DFT results

Within r2SCAN+rVV10, NaAu(CN3S2)2·3H2O (P-1, triclinic) is found to have a bulk modulus B_0 of 19 GPa.
Within HSE06, the W-Cr-Mn compound W2CrMn (Fm-3m, cubic) is found to have a bulk modulus B_0 of 313 GPa.
Within r2SCAN, La8O8Te3Se (P4/mmm) is found to have a bulk modulus B_0 of 72 GPa.
Within r2SCAN, NbIn2 (P4/mmm) is found to have a bulk modulus B_0 of 100 GPa.
Within PBEsol, the Sc-Rh-Cu compound Sc4Rh3Cu (P4/mmm, tetragonal) is found to have a bulk modulus B_0 of 134 GPa.
Within PBEsol, LiBaSF (P4/nmm, tetragonal) is found to have a bulk modulus B_0 of 49 GPa.
the scandium zirconium nitride ScZr4N (C2/c, monoclinic) was studied in r2SCAN, where its bulk modulus B_0 equals 104 GPa.
Within r2SCAN, Fe4CoPt2Ga (P4/mmm) is found to have a bulk modulus B_0 of 185 GPa.